Simulation summary

Q: What does r2SCAN meta-GGA give for orthorhombic C2H7N7 (No. 62)?
A: The r²SCAN bandgap excluding SOC is 5.19 eV.

Q: What does AM05 give for cubic PbFeRuZr (No. 216)?
A: The lowest ω_opt(Γ) (< 0 if imaginary) is 165.5 cm-1.

Task: estimate the r2SCAN meta-GGA result for PdTiTeO6 (P-31c) (at 300 K).
Answer: wavenumber below which modes carry 50% of the heat in a polycrystal with 100 nm grains 83 cm-1 and wavenumber below which modes carry 90% of the heat in a polycrystal with 100 nm grains 224 cm-1

Q: What does HSE06 hybrid DFT give for orthorhombic ZnHgS2 (No. 31)?
A: The lowest ω_opt(Γ) (< 0 if imaginary) is 28.84 cm-1.